Calculated properties

[PBE+D3(BJ)] Ag₂CdGeSe₄ in Aem2, No. 39: relative energy E_rel (reference: I4̄ ordering) = 5.167 meV per atom